{"formula": "TiFe2Pb", "sg": "Fm-3m", "xc": "DFT (LDA)", "formation energy [eV/atom]": -0.03}
{"formula": "LiLaPH", "sg": "P4/nmm", "xc": "r2SCAN shifted to the HSE06 gap", "refractive index at 589 nm (across c)": 3.86, "refractive index at 589 nm (along c)": 4.66}
{"formula": "Nb3Ru", "sg": "Fm-3m", "case": "at 10 GPa", "xc": "CHGNet 0.3.0 (machine-learned potential)", "lowest optical phonon at the zone centre (negative if imaginary) [cm⁻¹]": 83.98}
{"formula": "MgZnTe2", "sg": "P-4m2", "case": "holes", "xc": "r2SCAN+SOC", "Seebeck coefficient at 600 K (doping 1e+18 per cm³) [μV/K]": 600, "Seebeck coefficient at 600 K (doping 1e+19 per cm³) [μV/K]": 403, "Seebeck coefficient at 600 K (doping 1e+20 per cm³) [μV/K]": 214, "Seebeck coefficient at 600 K (doping 1e+21 per cm³) [μV/K]": 78}
{"formula": "Mg4SnGe", "sg": "R-3m", "case": "at 600 K", "xc": "DFT-r2SCAN", "lattice thermal conductivity [W/(m K)]": 2.8, "isotopically pure lattice thermal conductivity [W/(m K)]": 2.9, "lattice thermal conductivity in 100 nm grains [W/(m K)]": 2.3, "lattice thermal diffusivity [mm²/s]": 1.7, "isochoric heat capacity [MJ/(m³ K)]": 1.72, "heat capacity weighted anharmonic linewidth percent of frequency": 3.0}
{"formula": "B6Sb", "sg": "R-3m", "xc": "DFT-r2SCAN", "electron density of states mass [m_e]": 0.23, "effective density of conduction states at 300 K [per cm³]": 2.8e+18, "distance to the next conduction band [eV]": 1.12, "hole mass [m_e]": 0.56, "hole density of states mass [m_e]": 2.4, "effective density of valence states at 300 K [per cm³]": 9.4e+19}
{"formula": "rocksalt CaO", "xc": "DFT-PBEsol", "highest zone-centre vibration of the computed cell [cm⁻¹]": 386.4}
{"formula": "CaIn2O4", "sg": "Pnma", "xc": "DFT-r2SCAN", "static dielectric constant": 19.3}
{"formula": "Sc4Ni3Si", "sg": "Pmm2", "xc": "DFT-r2SCAN", "interband ε2 (0.5 eV)": 44, "interband ε2 (0.75 eV)": 46, "interband ε2 (1 eV)": 36, "interband ε2 (1.25 eV)": 33, "interband ε2 (1.5 eV)": 23, "interband ε2 (2 eV)": 18}
{"formula": "RhGaSb", "sg": "F-43m", "case": "neutral Rh_Sb defect, 24-atom cell, from the pure elements", "xc": "PET-OMAD-S (machine-learned potential)", "formation energy [eV]": 1.06}
{"formula": "Mg2Pt5CuB2", "sg": "P4/mbm", "xc": "DFT-r2SCAN", "mean Bader basin volume (Mg) [Å³]": 5.2, "mean Bader basin volume (Pt) [Å³]": 19.5, "mean Bader basin volume (Cu) [Å³]": 10.7, "mean Bader basin volume (B) [Å³]": 7.1}
{"formula": "NaIn2TiBr6", "sg": "P-1", "xc": "r2SCAN+U+rVV10", "electron density of states mass [m_e]": 4.3, "effective density of conduction states at 300 K [per cm³]": 2.3e+20, "distance to the next conduction band of its spin [eV]": 0.02, "hole mass [m_e]": 3.9, "hole density of states mass [m_e]": 5.7, "effective density of valence states at 300 K [per cm³]": 3.4e+20}
{"formula": "crystalline NbTiN2/amorphous Al2O3, with 2 interfacial O atoms per nm²", "xc": "DFT-r2SCAN", "remark": "a learned potential made the glass", "work function of the parted electrode [eV]": 4.519, "unrelaxed work of separation [J/m²]": 2.671}
{"formula": "Sr3PtPd8", "sg": "C2/m", "case": "Ag_Pd defect (7-fold site), 1 in 24", "xc": "DFT-PBEsol", "substitution energy [eV]": 0.30}
{"formula": "Rb2ZrCl4F2", "sg": "C2/m", "xc": "r2SCAN+rVV10", "field gradient Vzz (F) [×10²¹ V/m²]": 1.56, "field gradient's asymmetry (F)": 0.89}
{"formula": "strontium fluorapatite (Sr5(PO4)3F)", "experimental value": "refractive index = 1.63 (hexagonal, single crystal, average index)", "xc": "DFT-r2SCAN", "electronic permittivity": 2.69, "ionic permittivity": 6.51, "refractive index": 1.64, "birefringence": 0.004, "reflectance below the gap": 0.059, "electronic polarisability [Å³ per formula unit]": 25.7}